TiVO4 [I-4m2] by DFT (PBEsol) → total magnetic moment 0.94 μB/formula unit
Cd4Te4O14 [P-1, No. 2] by hybrid DFT (HSE06) → total magnetic moment 0.00 μB/formula unit